compound & space group & theory & remark & ω_max(Γ) [1/cm] \\
\hline
Pd9Fe7 & I4/mmm, no. 139 & DFT (PBEsol) & not the ground state; without LO-TO splitting & 242 \\